formula, symmetry, system, method, remark, result
PtBa8Si2O14, No. 12, p-type conduction, HSE06 + SOC, "The holes are so heavy that they may hop rather than move in bands, which the calculation assumes", highest power factor over relaxation time (300 K) 0.45 ×10¹⁰ W/(m K² s); highest power factor over relaxation time (600 K) 0.24 ×10¹⁰ W/(m K² s); highest power factor over relaxation time (900 K) 0.21 ×10¹⁰ W/(m K² s)
AgHg2BSe4, I-4, holes, r2SCAN + SOC, "The undoped crystal's own electrons and holes change the coefficient by 10 μV/K or more up to 10¹⁸ per cm³ at 300 K, up to 10¹⁹ at 600 K and up to 10²⁰ at 900 K, and the second set's often at heavier doping and lower temperature too. Those values, of which some even have their sign reversed, hang on the gap, and on giving electrons and holes the same relaxation time. r2SCAN usually makes a gap too narrow. HSE06 gives these bands a gap of 0.59 eV", "highest power factor over relaxation time (with a coefficient of at least 100 microvolt per K, 300 K) 18 ×10¹⁰ W/(m K² s)"
AlCdCuTe3, No. 8, conduction electrons, r2SCAN + SOC, -, highest power factor over relaxation time (300 K) 10 ×10¹⁰ W/(m K² s); highest power factor over relaxation time (600 K) 28 ×10¹⁰ W/(m K² s); highest power factor over relaxation time (900 K) 47 ×10¹⁰ W/(m K² s)
AgMgGaTe3, Cm, electrons, r2SCAN + SOC, "The undoped crystal's own electrons and holes change the coefficient by 10 μV/K or more up to 10¹⁸ per cm³ at 600 K and up to 10¹⁹ at 900 K, and the second set's often at heavier doping and lower temperature too. Those values hang on the gap, and on giving electrons and holes the same relaxation time. r2SCAN usually makes a gap too narrow. HSE06 gives these bands a gap of 0.97 eV", highest power factor over relaxation time (300 K) 7.3 ×10¹⁰ W/(m K² s); highest power factor over relaxation time (600 K) 23 ×10¹⁰ W/(m K² s); highest power factor over relaxation time (900 K) 38 ×10¹⁰ W/(m K² s)
SnZn2F6, No. 162, conduction electrons, r2SCAN + SOC, -, highest power factor over relaxation time (300 K) 3.1 ×10¹⁰ W/(m K² s); highest power factor over relaxation time (600 K) 12 ×10¹⁰ W/(m K² s); highest power factor over relaxation time (900 K) 24 ×10¹⁰ W/(m K² s)
ordered Cs0.5K0.5ClO4, No. 166, p-type conduction, HSE06 + SOC, "The holes are so heavy that they may hop rather than move in bands, which the calculation assumes", highest power factor over relaxation time (300 K) 9.6 ×10¹⁰ W/(m K² s); highest power factor over relaxation time (600 K) 9.0 ×10¹⁰ W/(m K² s); highest power factor over relaxation time (900 K) 7.5 ×10¹⁰ W/(m K² s)
Bi2MgSr2, No. 36, p-type conduction, HSE06 + SOC, -, highest power factor over relaxation time (300 K) 3.7 ×10¹⁰ W/(m K² s); highest power factor over relaxation time (600 K) 11 ×10¹⁰ W/(m K² s); highest power factor over relaxation time (900 K) 18 ×10¹⁰ W/(m K² s)
Bi2Te3, Fmm2, holes, HSE06 + SOC, -, highest power factor over relaxation time (300 K) 13 ×10¹⁰ W/(m K² s); highest power factor over relaxation time (600 K) 29 ×10¹⁰ W/(m K² s); highest power factor over relaxation time (900 K) 49 ×10¹⁰ W/(m K² s)
AgGaP2S6, C2, electrons, r2SCAN + SOC, -, highest power factor over relaxation time (300 K) 5.6 ×10¹⁰ W/(m K² s); highest power factor over relaxation time (600 K) 11 ×10¹⁰ W/(m K² s); highest power factor over relaxation time (900 K) 16 ×10¹⁰ W/(m K² s)
ZnSn2O5, Cmcm, electrons, HSE06 + SOC, -, highest power factor over relaxation time (300 K) 2.1 ×10¹⁰ W/(m K² s); highest power factor over relaxation time (600 K) 5.9 ×10¹⁰ W/(m K² s); highest power factor over relaxation time (900 K) 11 ×10¹⁰ W/(m K² s)
Cd2OTe, No. 122, p-type conduction, r2SCAN + SOC, "The undoped crystal's own electrons and holes change the coefficient by 10 μV/K or more up to 10²⁰ per cm³ at 300 K, up to 10²⁰ at 600 K and up to 10²¹ at 900 K, and the second set's often at heavier doping and lower temperature too. Those values, of which some even have their sign reversed, hang on the gap, and on giving electrons and holes the same relaxation time. r2SCAN usually makes a gap too narrow. HSE06 gives these bands a gap of 0.41 eV", highest power factor over relaxation time (300 K) 20 ×10¹⁰ W/(m K² s); highest power factor over relaxation time (600 K) 34 ×10¹⁰ W/(m K² s); highest power factor over relaxation time (900 K) 37 ×10¹⁰ W/(m K² s)
InVO4, Cmcm, holes, HSE06 + SOC, -, highest power factor over relaxation time (300 K) 17 ×10¹⁰ W/(m K² s); highest power factor over relaxation time (600 K) 40 ×10¹⁰ W/(m K² s); highest power factor over relaxation time (900 K) 50 ×10¹⁰ W/(m K² s)
BiSnSr2P, No. 11, p-type conduction, r2SCAN + SOC, "The undoped crystal's own electrons and holes change the coefficient by 10 μV/K or more up to 10¹⁹ per cm³ at 600 K and up to 10²⁰ at 900 K, and the second set's often at heavier doping and lower temperature too. Those values, of which some even have their sign reversed, hang on the gap, and on giving electrons and holes the same relaxation time. r2SCAN usually makes a gap too narrow. HSE06 gives these bands a gap of 0.40 eV", highest power factor over relaxation time (300 K) 4.9 ×10¹⁰ W/(m K² s); highest power factor over relaxation time (600 K) 12 ×10¹⁰ W/(m K² s); highest power factor over relaxation time (900 K) 18 ×10¹⁰ W/(m K² s)
Sr2PN3, No. 64, p-type conduction, HSE06 + SOC, -, highest power factor over relaxation time (300 K) 11 ×10¹⁰ W/(m K² s); highest power factor over relaxation time (600 K) 26 ×10¹⁰ W/(m K² s); highest power factor over relaxation time (900 K) 38 ×10¹⁰ W/(m K² s)
barium metatantalate, No. 55, p-type conduction, r2SCAN + SOC, -, highest power factor over relaxation time (300 K) 14 ×10¹⁰ W/(m K² s); highest power factor over relaxation time (600 K) 31 ×10¹⁰ W/(m K² s); highest power factor over relaxation time (900 K) 43 ×10¹⁰ W/(m K² s)
cubic perovskite caesium magnesium fluoride, -, conduction electrons, r2SCAN + SOC, -, highest power factor over relaxation time (300 K) 2.8 ×10¹⁰ W/(m K² s); highest power factor over relaxation time (600 K) 7.7 ×10¹⁰ W/(m K² s); highest power factor over relaxation time (900 K) 14 ×10¹⁰ W/(m K² s)